First-principles data

- FeSmGe (P4/nmm, #129): N12 (remark: another spin order may be lower) net magnetic moment per formula unit 5.86 μB
- Ba$_{2}$RuVO$_{6}$ (P4/mmm): vdW-DF-cx (remark: another spin order may be lower) magnetic moment 1.38 μB/formula unit